According to r²SCAN, monoclinic BaPt2Ge2 (space group C2/c) has an energy above the ground-state hull of 0.0 meV per atom, an E_coh of 5.08 eV/atom, a DOS at the Fermi level of 0.33 per eV per atom, a bare Sommerfeld coefficient of 3.90 mJ/(mol K²), a density of 9.60 g/cc and a DFT+SOC formation energy of -0.830 eV/atom. At the harmonic phonons (r2SCAN+rVV10, with PBEsol+U's Born charges) level, monoclinic MnAs2S4 (space group C2/m) shows a r2SCAN ratio of the top to the bottom of the first phonon gap (1 if gapless) of 1, a zero-point vibrational energy (ZPVE) from the r2SCAN meta-GGA of 35.2 meV per atom, a r²SCAN-calculated S_vib at 298 K of 224.7 J/(mol K) and a molar heat capacity at constant volume at 298 K (harmonic, r²SCAN) of 161.0 J/(mol K).